Calculated properties

Crystal	Space group	Case	Method	Result
ordered RbMg$_{1.5}$Hg$_{0.5}$F$_{6}$	R$\bar{3}$m	-	r2SCAN meta-GGA	magnetic moment at the Hg site 0.54 Bohr magnetons
Fe$_{6}$B$_{2}$Si	Immm	Co$_{Fe}$ (10-fold site), sublattice concentration 1/24	SOGGA	density of states within about 0.4 eV of the Fermi energy 0.914 states/eV per atom; spin polarization near E$_{F}$ -32.21 %; total magnetic moment per cell 40.44 Bohr magnetons; largest atomic spin magnetic moment 2.098 Bohr magnetons
ordered Rb$_{0.5}$K$_{0.5}$ZnP	P$\bar{3}$m1	-	WC	cell volume per atom 24.6 A^3/atom
CsAc$_{2}$F$_{7}$	Cmmm	-	r2SCAN shifted to the HSE06 gap	zero-frequency electronic refractive index 1.45; ε$_{inf}$ 2.11; real part of the complex refractive index at 589 nm 1.46; zero-frequency electronic birefringence Δn(0) 0.005; birefringence value (Δn) at λ = 589 nm 0.005; Abbe coefficient 90